First-principles data

Q: What does r2SCAN+rVV10 and r2SCAN give for Tl4O3 [P21/m]?
A: The mean longitudinal polar phonon is 31 meV.

Q: What does DFT (r2SCAN) give for cubic BaZrO$_{3}$?
A: The mean longitudinal polar phonon is 69 meV.

Task: estimate the r2SCAN+rVV10 and r2SCAN result for B4 MgSe.
Answer: mean longitudinal polar phonon 43 meV

Task: estimate the DFT (r2SCAN) result for rhombohedral BiZnO$_{3}$ [R3].
Answer: mean longitudinal polar phonon 54 meV

Task: estimate the DFT (r2SCAN) result for hexagonal Cu$_{6}$GeWS$_{8}$ [P6$_{3}$mc].
Answer: mean longitudinal polar phonon 36 meV

Q: What does DFT (r2SCAN) give for hexagonal Tl$_{2}$TiGe$_{3}$O$_{9}$ [P6$_{3}$/m]?
A: The mean longitudinal polar phonon is 42 meV.